Calculations on Au2ZnGeTe4 (space group #121) with r2SCAN yield a volume of the unit cell of 481.5 Å³ and a number of atoms in the cell of 16.
Calculations on CuGe2Sb2As (space group #8) with SOGGA yield a unit-cell volume of 300.5 Å³ and a number of formula units Z of 2.